Simulation summary

Calculations on LiPbLaSe3 (P21/m) with r²SCAN+rVV10 yield a 6s-projected electron count per Pb site in the occupied bands of 1.9, a mean energy of the filled lead 6s states measured from the valence band edge of -7.01 eV, a 6p-projected electron count per Pb site in the occupied bands of 1.6, a 5d-projected electron count per La site in the occupied bands of 1.8, a 4f-projected electron count per La site in the occupied bands of 0.2 and a mean energy of the filled lanthanum 4f states measured from the valence band edge of -1.37 eV.
With r2SCAN, we obtain for Ca2(O2)Cl3 (C2/m) a mean atoms-in-molecules (AIM) charge on Ca of 1.61 e, a mean atoms-in-molecules (AIM) charge on O of -0.40 e and a mean atoms-in-molecules (AIM) charge on Cl of -0.81 e.
Calculations on LiYMo3O8 (P3m1) with HSE06 yield a theoretical energy band gap of 2.48 eV.
Calculations on MgCoZn (Imma) with r2SCAN yield a Co NQCC (absolute value) of 22.0 MHz, a highest-frequency Co NQR line of 4.44 MHz, an EFG Vzz (Zn) of -9.43 ×10²¹ V/m², an EFG asymmetry parameter η at the Zn site of 0.44, a Zn NQCC (absolute value) of 27.8 MHz and a highest-frequency Zn NQR line of 8.06 MHz.
Calculations on NaPdPtO4 (Imma) with r2SCAN yield a theoretical lowest direct bandgap of 1.02 eV and a theoretical band gap including spin-orbit coupling of 0.78 eV.
Calculations on Sr3RuC4 (C2/m) with r2SCAN yield a mean atoms-in-molecules (AIM) charge on Sr of 1.42 e, a mean atoms-in-molecules (AIM) charge on Ru of -0.64 e and a mean atoms-in-molecules (AIM) charge on C of -0.90 e.
With HSE06, we obtain for C12H12CuN8 (P-1) a largest absolute integrated magnetization in any Cu atomic sphere of 0.68 μB.
Calculations on the (110) surface of rock-salt SrTe (Fm-3m) (ending in half a plane of SrTe over SrTe, from the bulk band edges) with HSE06 yield a valence band maximum below the vacuum level of 4.93 eV.
Calculations on ordered TiFe2Ge0.25Si0.75 (R-3m) with r2SCAN yield a ΔE_hull of 25 meV/atom, a cohesive energy of 5.09 eV per atom and a mass per unit volume of 7.25 g cm⁻³.
With r²SCAN+U+rVV10, we obtain for Cs2VBr5Cl (Fmm2) a Curie temperature of 2.0 K, a mean-field ordering temperature of 2.8 K, a Curie–Weiss temperature of 2.8 K, a bandwidth of the spin-wave dispersion of 3.6 meV, a stiffness constant D in the magnon dispersion E = Dq² of 11 meV Å² and an exchange stiffness A of 0.02 pJ/m.
Calculations on NiAs-type vanadium monophosphide with r2SCAN yield a modulus of rigidity (G) of 110 GPa and a Young's modulus (Y) of 255 GPa.
Calculations on the (011) surface of La2Ru2Ga3 (P-1) (ending in LaGa over Ru) with r2SCAN yield a work function of 3.24 eV.
With r2SCAN, we obtain for MnInTiTe3 (P21/m) (remark: With all its spins parallel, the crystal lies 31 meV per spin above this order in r2SCAN+rVV10, which is far less than in the model. So its spins don't follow the model, and none of these values can be relied on) a ⟨μ_spin(Mn)⟩ including induced moments of 4.49 μB and a ⟨μ_spin(Ti)⟩ including induced moments of 0.77 μB.
Calculations on SrMg3Ir (Pm-3m) with r2SCAN yield a Fermi-level density of states g(EF) in the presence of SOC of 0.39 per eV per atom.
With r2SCAN, we obtain for Sc3RhAu2 (P4/mmm) a wavelength at the reflectance minimum of 470 nm and a dip reflectance of 26 %.
Calculations on ZrNb2Sb (Cmcm) with r2SCAN yield a bulk modulus of 145 GPa.
With r2SCAN, we obtain for perovskite KZnF3 (Pm-3m) an electron effective mass of 0.47 m_0.
Calculations on La6GdSe8 (Fm-3m) with PBEsol yield a total magnetic moment per atom of 0.45 μB/atom.
With BEEF-vdW, we obtain for Hf3NiO (Cmcm) a N(E) within ~0.2 eV of EF of 0.681 states/eV per atom.
With r²SCAN+rVV10, we obtain for P4/mmm FeNi(100) on Im-3m Fe(110) an ideal work of separation of 4.67 J m-2, a shortest film–substrate distance of 2.26 Å and a contact potential Vc of -0.51 eV.
With BEEF-vdW, we obtain for TiRhCuSn (F-43m) (remark: doubtful: the cell is unstable against strain in DFT) an elastic stiffness c11 of 140.8 GPa, an elastic stiffness c12 of 146.6 GPa and an elastic stiffness c44 of 64.36 GPa.
Calculations on Ni3Pt2B2 (C2/m) with r2SCAN yield a formation energy of -0.24 eV per atom.
Calculations on BaCu2GeS3Se (P1) (+2% biaxial strain in the (100) plane, other dimensions held) with r2SCAN yield a mean in-plane normal stress in the tension-positive convention of 2.038 GPa.
Calculations on Ra(HF2)2 (Fddd) with r2SCAN yield a 1s-projected electron count per H site in the occupied bands of 0.3, a mean energy of the filled hydrogen 1s states measured from the valence band edge of -4.57 eV, a 2p-projected electron count per F site in the occupied bands of 5.7 and a mean energy of the filled fluorine 2p states measured from the valence band edge of -0.96 eV.
Calculations on Y2MoO4(SeO3)2 (P-1) with r2SCAN yield a bandgap (r2SCAN, SOC not included) of 3.47 eV.
With PBEsol+DMFT at 600 K with a fixed double counting, we obtain for Nb5Ge4 (Pnma) a magnetic-ion contribution to the states at the poorer edge of the DMFT gap (0 if there is no gap or a wide band sets it) of 0.00 %.
With r²SCAN+rVV10, we obtain for a film of hexagonal TaB2 (0001) on rhombohedral Ba3P2O8 (01-15), lattice match 2 a shortest film–substrate distance of 2.16 Å and an interfacial dipole energy of 2.35 eV.
With PBEsol, we obtain for HfPd6Zn (P4/mmm) a lowest optical phonon frequency at Γ (imaginary shown as negative) of 104.0 cm⁻¹.
Calculations on a sodium-on-barium substitution in KBaYSi2O7 (P21/c) with r²SCAN with HSE06 band edges (remark: further charges may be stable) yield a zero-phonon transition energy for electron capture by the q = 0 defect of 5.25 eV, a lattice reorganization energy λ (e⁻ capture, initial q = 0) of 1.44 eV, an average vibrational quantum for electron capture by a centre of charge 0 of 62 meV, a HR factor S, lower limit (e⁻ capture, charge state 0) of 23.3, a classical NMP barrier (e⁻ capture, initial charge state 0) of 2.51 eV and an emission peak energy for radiative electron capture in charge state 0 of 3.81 eV.
With r2SCAN, we obtain for NaPr(SeO4)2 (P-1) (remark: 4f levels left out) a ΔE_hull of 0.0 meV/atom and a mass per unit volume of 4.37 g cm⁻³.
Calculations on tetragonal Ca4As2O (001) grown on tetragonal HfSiO4 (110) with r²SCAN+rVV10 with HSE06 band edges yield a VBM of Ca4As2O relative to HfSiO4 of 5.38 eV and a CBM of Ca4As2O relative to HfSiO4 of -0.05 eV.
With r2SCAN, we obtain for KYbO2 (P63/mmc) a basal-plane hole effective mass of 1.9 m_0.